First-principles data

Q: What does r²SCAN+rVV10 give for BaCuCmSe₃ (Cmcm, no. 63)?
A: The distance to the convex hull is 0.0 meV/atom, the E_coh is 4.89 eV atom⁻¹, the volumetric mass density is 7.24 g cm⁻³, the total moment μ_tot is 0.00 μB per formula unit and the ΔH_f (incl. SOC) is -1.776 eV atom⁻¹.

Q: What does r²SCAN+rVV10 give for C₂H₁₄N₂O₆P₂ (P2₁/c, no. 14)?
A: The distance to the convex hull is 87 meV/atom, the E_coh is 4.06 eV atom⁻¹ and the volumetric mass density is 1.67 g cm⁻³.

Task: estimate the r2SCAN result for Y3SbO7 (Cmcm).
Answer: distance to the convex hull 0.0 meV/atom, E_coh 6.41 eV atom⁻¹, volumetric mass density 5.72 g cm⁻³ and ΔH_f (incl. SOC) -3.244 eV atom⁻¹

Q: What does r²SCAN+rVV10 give for Sr2YGaTe5 (Cmc21)?
A: The distance to the convex hull is 9 meV/atom, the E_coh is 4.12 eV atom⁻¹, the volumetric mass density is 5.44 g cm⁻³ and the ΔH_f (incl. SOC) is -1.472 eV atom⁻¹.

Task: estimate the r2SCAN result for Ba₄CaZr₅O₁₅ (Cmmm, no. 65).
Answer: distance to the convex hull 41 meV/atom, E_coh 6.81 eV atom⁻¹ and volumetric mass density 5.82 g cm⁻³

Q: What does r2SCAN give for Cs₂NaPO₄ (P2₁/m, no. 11)?
A: The distance to the convex hull is 0.0 meV/atom, the E_coh is 4.53 eV atom⁻¹ and the volumetric mass density is 4.41 g cm⁻³.

Q: What does r2SCAN give for RbFeHfS₃ (P-1, no. 2)?
A: The distance to the convex hull is 6 meV/atom, the E_coh is 4.87 eV atom⁻¹, the volumetric mass density is 4.92 g cm⁻³ and the ΔH_f (incl. SOC) is -1.425 eV atom⁻¹.

Task: estimate the r²SCAN+rVV10 result for AgAlSiSe4 (I-4).
Answer: distance to the convex hull 6 meV/atom, E_coh 3.84 eV atom⁻¹ and volumetric mass density 4.55 g cm⁻³

Q: What does r²SCAN+rVV10 give for AgInGa₄Te₈ (C2, no. 5)?
A: The distance to the convex hull is 0.0 meV/atom, the E_coh is 3.09 eV atom⁻¹, the volumetric mass density is 5.71 g cm⁻³ and the ΔH_f (incl. SOC) is -0.366 eV atom⁻¹.

Task: estimate the r2SCAN result for MnRhVSe₄ (P1, no. 1).
Answer: distance to the convex hull 42 meV/atom, E_coh 4.12 eV atom⁻¹ and volumetric mass density 6.26 g cm⁻³

Task: estimate the r2SCAN result for Na₂Cu₂USe₄ (C2/m, no. 12).
Answer: distance to the convex hull 3 meV/atom, E_coh 3.94 eV atom⁻¹ and volumetric mass density 5.95 g cm⁻³

Task: estimate the r²SCAN+rVV10 result for SrLaSe₂F (P4/nmm, no. 129).
Answer: distance to the convex hull 133 meV/atom, E_coh 5.34 eV atom⁻¹ and volumetric mass density 5.10 g cm⁻³

Task: estimate the r2SCAN result for potassium yttrium sulfate (KY(SO₄)₂) (P-3, no. 147).
Answer: distance to the convex hull 26 meV/atom, E_coh 5.05 eV atom⁻¹ and volumetric mass density 2.85 g cm⁻³

Q: What does r2SCAN give for K₂LaPuO₆ (Fm-3m, no. 225)?
A: The distance to the convex hull is 0.0 meV/atom, the E_coh is 5.28 eV atom⁻¹, the volumetric mass density is 5.53 g cm⁻³ and the ΔH_f (incl. SOC) is -2.757 eV atom⁻¹.

Task: estimate the r²SCAN+rVV10 result for Lu2O2ICl (C2/m).
Answer: distance to the convex hull 27 meV/atom, E_coh 6.12 eV atom⁻¹, volumetric mass density 6.77 g cm⁻³ and ΔH_f (incl. SOC) -3.167 eV atom⁻¹

Task: estimate the r²SCAN+rVV10 result for C₂O₂Cl₂ (Pbca, no. 61).
Answer: distance to the convex hull 167 meV/atom, E_coh 4.62 eV atom⁻¹ and volumetric mass density 2.02 g cm⁻³

Q: What does r2SCAN give for SrCa₂HgF₈ (Pmmm, no. 47)?
A: The distance to the convex hull is 10 meV/atom, the E_coh is 4.70 eV atom⁻¹, the volumetric mass density is 5.03 g cm⁻³ and the ΔH_f (incl. SOC) is -3.570 eV atom⁻¹.

Task: estimate the r²SCAN+rVV10 result for KLiSr₂Cl₆ (R3, no. 146).
Answer: distance to the convex hull 89 meV/atom, E_coh 3.99 eV atom⁻¹ and volumetric mass density 2.50 g cm⁻³

Q: What does r2SCAN give for SrCaHf₂O₆ (Imm2, no. 44)?
A: The distance to the convex hull is 20 meV/atom, the E_coh is 7.00 eV atom⁻¹, the volumetric mass density is 7.27 g cm⁻³ and the ΔH_f (incl. SOC) is -3.630 eV atom⁻¹.

Task: estimate the r²SCAN+U result for Cu3Ti2Nb2O12 (C2/m).
Answer: distance to the convex hull 25 meV/atom and volumetric mass density 5.34 g cm⁻³

Task: estimate the r2SCAN result for Na2PtH2F8 (C2/m).
Answer: distance to the convex hull 0.0 meV/atom, E_coh 3.62 eV atom⁻¹, volumetric mass density 4.42 g cm⁻³ and ΔH_f (incl. SOC) -2.124 eV atom⁻¹

Q: What does r²SCAN+U give for Cs₄CaNp₃O₁₂ (Im-3m, no. 229)?
A: The distance to the convex hull is 32 meV/atom and the volumetric mass density is 7.24 g cm⁻³.

Q: What does r2SCAN give for TiCoBeGa (F-43m, no. 216)?
A: The distance to the convex hull is 82 meV/atom, the E_coh is 4.36 eV atom⁻¹ and the volumetric mass density is 6.57 g cm⁻³.

Q: What does r²SCAN+rVV10 give for Cs2LiBaBr5 (Cmc21)?
A: The distance to the convex hull is 47 meV/atom, the E_coh is 3.53 eV atom⁻¹ and the volumetric mass density is 3.91 g cm⁻³.

Q: What does r2SCAN give for EuHPO4 (P21/c)?
A: The distance to the convex hull is 36 meV/atom, the E_coh is 5.29 eV atom⁻¹ and the volumetric mass density is 4.87 g cm⁻³.

Task: estimate the r2SCAN result for NdCrOS₂ (C2/m, no. 12) (remark: 4f levels left out).
Answer: distance to the convex hull 0.0 meV/atom, volumetric mass density 5.44 g cm⁻³ and net non-4f magnetic moment 3 μB per formula unit

Q: What does r²SCAN+rVV10 give for RaLaBr₅ (C2/c, no. 15)?
A: The distance to the convex hull is 1 meV/atom, the E_coh is 4.29 eV atom⁻¹, the volumetric mass density is 5.56 g cm⁻³ and the ΔH_f (incl. SOC) is -2.386 eV atom⁻¹.

Q: What does r²SCAN+rVV10 give for Cs2Hg2UCl6 (C2/m)?
A: The distance to the convex hull is 137 meV/atom, the E_coh is 3.35 eV atom⁻¹, the volumetric mass density is 4.94 g cm⁻³ and the ΔH_f (incl. SOC) is -1.792 eV atom⁻¹.

Task: estimate the r2SCAN result for AgBO2 (I-42d).
Answer: distance to the convex hull 133 meV/atom, E_coh 5.24 eV atom⁻¹ and volumetric mass density 6.79 g cm⁻³

Q: What does r²SCAN+U+rVV10 give for ZnCr₂F₁₂ (P-1, no. 2)?
A: The distance to the convex hull is 0.0 meV/atom and the volumetric mass density is 3.75 g cm⁻³.

Task: estimate the r²SCAN+rVV10 result for Cs₂OsCl₂F₄ (Fmmm, no. 69).
Answer: distance to the convex hull 9 meV/atom, E_coh 4.04 eV atom⁻¹, volumetric mass density 5.02 g cm⁻³ and ΔH_f (incl. SOC) -2.235 eV atom⁻¹

Task: estimate the r²SCAN+U result for CuCo₂(PO₄)₂ (P-1, no. 2).
Answer: distance to the convex hull 0.0 meV/atom and volumetric mass density 4.26 g cm⁻³